Computed values

AgInSe2O8 (C2/m, no. 12); r2SCAN, of the electrons alone, at long wavelengths; birefringence magnitude: 0.073; index of refraction: 1.811